First-principles data

According to r2SCAN, tetragonal In2Ir2CoFeTi2 (P-4m2) has a Fermi-level DOS including spin-orbit effects of 0.46 per eV per atom.
At the r2SCAN level, tetragonal PtEu2N2 (I4/mmm) shows a Fermi-level DOS including spin-orbit effects of 0.93 per eV per atom.
At the r2SCAN+U+rVV10 level, rhombohedral Mn3TlBr8 (R-3m) shows a Fermi-level DOS including spin-orbit effects of 0.26 per eV per atom.
At the r2SCAN+rVV10 level, AgInTiTe3 (P21/m) shows a Fermi-level DOS including spin-orbit effects of 0.10 per eV per atom.
At the r2SCAN level, hexagonal Al3VHf2 (P6_3/mmc) shows a Fermi-level DOS including spin-orbit effects of 0.27 per eV per atom and a cohesive energy Ec including the spin-orbit interaction of 5.03 eV/atom.
According to r2SCAN, tetragonal Ni2ScTh2 (P4/mbm) has a Fermi-level DOS including spin-orbit effects of 0.84 per eV per atom.
At the r2SCAN level, SrPd5Sn3 (Cmcm) shows a Fermi-level DOS including spin-orbit effects of 0.44 per eV per atom.
According to r2SCAN, rhombohedral platinum monoboride (PtB) (R-3m) has a Fermi-level DOS including spin-orbit effects of 0.16 per eV per atom and a cohesive energy Ec including the spin-orbit interaction of 5.86 eV/atom.
At the r2SCAN level, tetragonal Pt5Rh3 (P4/mmm) shows a Fermi-level DOS including spin-orbit effects of 1.32 per eV per atom and a cohesive energy Ec including the spin-orbit interaction of 5.21 eV/atom.
According to r2SCAN, tetragonal Sn4Ni3MgLa2 (P-4m2) has a Fermi-level DOS including spin-orbit effects of 0.47 per eV per atom.
At the r2SCAN level, trigonal Nb2SnAuS4 (P-3m1) shows a Fermi-level DOS including spin-orbit effects of 0.19 per eV per atom.
At the r2SCAN level, monoclinic Pt2BaSi2 (C2/m) shows a Fermi-level DOS including spin-orbit effects of 0.28 per eV per atom.
According to r2SCAN, orthorhombic MoW5 (Cmmm) has a Fermi-level DOS including spin-orbit effects of 0.41 per eV per atom.
At the r2SCAN level, orthorhombic BiSr2F8 (Immm) shows a Fermi-level DOS including spin-orbit effects of 0.26 per eV per atom.
At the r2SCAN level, hexagonal AlFe3Hf2 (P6_3/mmc) shows a Fermi-level DOS including spin-orbit effects of 0.50 per eV per atom and a cohesive energy Ec including the spin-orbit interaction of 5.25 eV/atom.
According to r2SCAN, monoclinic AgPtLa2 (P2_1/m) has a Fermi-level DOS including spin-orbit effects of 0.83 per eV per atom.